DFT results

PBE+D3(BJ) gives CdZnS2 (P-4m2) (-2.4% biaxial strain in the (001) plane) a lowest zone-center optical phonon frequency (negative if imaginary) of 60.86 cm^-1. r²SCAN+U predicts that LiMoO2 (R-3m) has a μ0M of 0.00 T and an energy of the lowest non-ferromagnetic order relative to the ferromagnetic state of -229 meV per magnetic atom. DFT-r2SCAN gives Y2Pt3Cu14 (R32) a net magnetization of 0.00 Bohr magnetons per atom. r²SCAN+rVV10 predicts that half-Heusler GdPtSb has a largest site-resolved magnetic moment of 7.04 μ_B, a μ0M of 0.00 T and an energy of the lowest non-ferromagnetic order relative to the ferromagnetic state of -6 meV per magnetic atom. r²SCAN+U predicts that CuFe2F8 (C2/m) has a net magnetization of 0.00 Bohr magnetons per atom. PBE0 predicts that CaThF6 (P-6) has an E_form of -4.25 eV atom⁻¹. r²SCAN+U gives VP2O7 (Fdd2) a mass density of 2.91 g/cm3 and an energy relative to the most stable decomposition products of 28 meV atom⁻¹. DFT-r2SCAN gives the (001) facet of TaCrSi (Pnma) a work function Φ of 4.27 eV. WC gives rock-salt CdTe (remark: doubtful: it includes the strain energy of another functional's geometry) a total energy per atom referenced to the zinc-blende (B3) structure of 112.4 meV atom⁻¹. In the lab, RbMnBr3 (CsNiCl3 type, P63/mmc) shows a Néel temperature of 8.8 K. r²SCAN fit to orders, Monte Carlo predicts that RbMnBr3 (Pm-3m) (transition: Néel) has a Néel point from a spin-model fit to magnetic orders of 141 K. When MgSe (phase not stated) is measured, the cohesive energy is 662 kJ/mol (heats of formation). When MgSe (rock salt, Fm-3m) is measured, the density is 4.21 g/cm³. r²SCAN+rVV10 gives MgSe (P4332) a mass density of 2.02 g/cm3, an energy relative to the most stable decomposition products of 509 meV atom⁻¹ and an energy of cohesion of 3.22 eV atom⁻¹. DFT-r2SCAN gives CeRu2Al2 (P-3m1) a net magnetization of 0.00 Bohr magnetons per atom. DFT-r2SCAN gives TbRe2SiC (Cmcm) a mass density of 12.24 g/cm3, an energy relative to the most stable decomposition products of -33 meV atom⁻¹ and an electronic density of states at the Fermi level N(EF) of 0.43 per eV per atom. DFT-r2SCAN gives a nitrogen dopant on an oxygen site (site 1 of 6) in Ti5VO10 (Amm2) (10% N-doped) an electronic density of states near the Fermi level (within about 0.4 eV) of 0.338 states/eV per atom, a spin polarization ratio near the Fermi energy of 44.23 %, a net magnetic moment of the simulation cell (spin only) of 3.088 μ_B and a largest atomic spin magnetic moment of 1.665 μ_B. When PbGeS3 (monoclinic, P21/c) is measured, the density is 5.05 g/cm³. r²SCAN+rVV10 gives PbGeS3 (Cmc21) a mass density of 4.89 g/cm3 and an energy of cohesion of 3.78 eV atom⁻¹. DFT-PBEsol gives calcite-type ScBO3 an elastic stiffness c13 of 113.3 GPa, an elastic stiffness c33 of 203.3 GPa, an elastic stiffness c44 of 78.06 GPa, a Hill-averaged Poisson ratio of 0.297, a polycrystalline longitudinal elastic wave velocity vl of 8.998 km/s and a S-wave velocity of the polycrystalline material of 4.832 km/s. PET-OMAD-S (machine-learned potential) predicts that K3AgBr4 (Pm-3m) has a volume of 31.3 Å³ per atom. DFT-r2SCAN predicts that CsSbAsF7 (P1) has a mass density of 4.12 g/cm3, an energy relative to the most stable decomposition products of 4 meV atom⁻¹ and an energy of cohesion of 3.79 eV atom⁻¹. DD-RSH-CAM with spin-orbit coupling gives MgICl (P-3m1) a calculated minimum direct energy gap less the fundamental gap with the dielectric-dependent range-separated hybrid DD-RSH-CAM of 0.00 eV. DFT-PBEsol gives 3C-SiC ((001)-plane biaxial strain: +1.5%) a lowest zone-center optical phonon frequency (negative if imaginary) of 766.4 cm^-1. DFT-r2SCAN predicts that RhPdBe2 (Cmmm) has an E_form of -0.67 eV atom⁻¹. Experimentally, KCl (Fm-3m) at ambient pressure has a shear modulus of 9.47 GPa (300 K). Experimentally, KCl (NaCl structure, Fm-3m) at ambient pressure has a C12 of 6.98 GPa. Experimentally, KCl (cubic, Fm-3m) at ambient pressure has a Young's modulus of 25 GPa (293 K, polycrystalline average calculated from single-crystal elastic data) and a C44 of 6.3 GPa (single crystal). Experimentally, KCl (rocksalt, Fm-3m) at ambient pressure has a C11 of 39.89 GPa and a Poisson's ratio of 0.29. PET-OMAD-S (machine-learned potential) gives KCl (at a pressure of 4 GPa) a Hill shear modulus of 12.17 GPa, a Hill Young's modulus EH of 32.91 GPa, an elastic stiffness c11 of 88.92 GPa, an elastic stiffness c12 of 11.03 GPa, an elastic stiffness c44 of 4.06 GPa and a Hill-averaged Poisson ratio of 0.352. DFT-HSE06 gives Cs3YF6 (I4/mmm) a calculated lowest direct bandgap of 7.32 eV. DFT-r2SCAN gives Hf2InC MAX phase an electronic density of states near the Fermi level (within about 0.2 eV) of 0.230 states/eV per atom.